## Ta2Nb10SnC4P7 in P-6m2, partner: Cu(111)
r2SCAN results
work of adhesion Wad on Cu(111) (r2SCAN): 3.76 J m-2
wetting ratio with the copper (111) surface calculated using the r²SCAN meta-GGA: 1.20